Simulation summary

compound & space group & functional & result \\
\hline
hexagonal intermetallic CuZn$_{15}$ & P$\bar{6}$m2 & r2SCAN & absorptive part of the interband relative permittivity at 3 eV 14; absorptive part of the interband relative permittivity at 5 eV 2.3 \\
trigonal C$_{6}$H$_{6}$IN & P3$_{2}$ & r2SCAN+rVV10 shifted to the HSE06 gap & n$_{∞}$ 1.89; electronic part of the relative permittivity (ε$_{el}$) 3.57; optical constant n at 589 nm 1.95; long-wavelength birefringence 0.157; refractive-index anisotropy at 589 nm 0.175; Abbe coefficient 20 \\